Q: What does GGA-PBEsol give for neutral oxygen at an interstitial site in Ta$_{2}$W$_{3}$MoN$_{6}$ in Cm (36-atom cell, from the pure elements)?
A: The formation energy is 3.62 eV.

Q: What does r2SCAN + spin-orbit coupling give for electrons as charge carriers in SrNb$_{2}$O$_{6}$ in C2/m?
A: The highest power factor over relaxation time (300 K) is 7.7 ×10¹⁰ W/(m K² s), the highest power factor over relaxation time (600 K) is 23 ×10¹⁰ W/(m K² s) and the highest power factor over relaxation time (900 K) is 34 ×10¹⁰ W/(m K² s).

Q: What does r²SCAN give for TaNbRuPt in Pmmm?
A: The elastic constant (C11) is 419 GPa, the elastic constant (C12) is 201 GPa, the elastic constant (C13) is 193 GPa, the elastic constant (C22) is 322 GPa, the elastic constant (C23) is 237 GPa and the elastic constant (C33) is 323 GPa.

Task: estimate the B3LYP result for CdHgZn$_{2}$Te$_{4}$ in Cm.
Answer: calculated band gap 1.21 eV

Q: What does GGA-PBEsol give for Ru$_{4}$CoAl$_{5}$ in P4/mmm (on the lattice of Cu4CoAl5)?
A: The density of states within about 0.2 eV of the Fermi level is 0.679 states/eV per atom.

Task: estimate the r²SCAN result for KSrCuH$_{4}$ in P2$_{1}$/m.
Answer: volume 16.2 Å³ per atom

Q: What does r2SCAN+rVV10 give for CdSnAsP in Cc (at 600 K)?
A: The median free path (heat carriers) is 140 nm, the median speed (heat carriers) is 2.2 km/s and the median lifetime (heat carriers) is 60 ps.

Q: What does r²SCAN give for ZnIrSbO$_{6}$ in P4$_{2}$nm (at 300 K)?
A: The frequency below which heat is carried (50%) is 77 cm-1 and the frequency below which heat is carried (90%) is 160 cm-1.

Task: estimate the GGA-PBEsol result for Sc$_{6}$Co$_{3}$InGa$_{2}$ in Cmmm.
Answer: energy of mixing from Sc2CoIn and Sc2CoGa in the P4/mmm structure 14.12 meV/atom, Poisson's ratio (Hill average) 0.282, longitudinal speed of sound in a polycrystal 5.385 km/s, transverse speed of sound in a polycrystal 2.968 km/s and elastic Debye temperature 382.4 K

Task: estimate the HSE result for AgZnCr$_{4}$S$_{8}$ in F$\bar{4}$3m.
Answer: calculated band gap 0.00 eV

Task: estimate the r²SCAN result for Mn$_{2}$TaSe$_{4}$ in P$\bar{1}$.
Answer: formation energy -0.83 eV per atom

Q: What does r²SCAN give for the (101) facet of Pd$_{5}$AgP in P4/mmm?
A: The work function is 4.55 eV.

Task: estimate the r²SCAN result for CsSrRuIr$_{3}$Si$_{2}$As$_{2}$ in Pmm2.
Answer: volume 21.2 Å³ per atom

Task: estimate the r²SCAN result for SrLaIn$_{4}$ in Imm2.
Answer: unscreened plasma energy of free electrons 2.83 eV, least unscreened plasma energy over polarisations 2.27 eV, lowest plasmon 11.34 eV, plasmonic quality −ε1/ε2 at 633 nm 0.10, sunlight absorbed by an opaque piece 42 % and daylight through a 10 nm film 22 %

Task: estimate the GFN1-xTB (tight binding) result for CGeSi$_{3}$ in C2/m (at 4 GPa).
Answer: density of states within about 0.2 eV of the Fermi level 0.105 states/eV per atom

Task: estimate the HSE result for Li$_{2}$TaO$_{3}$ in C2/m.
Answer: calculated least direct gap 2.04 eV, calculated band gap with spin-orbit coupling 1.46 eV and calculated least direct gap with spin-orbit coupling 2.03 eV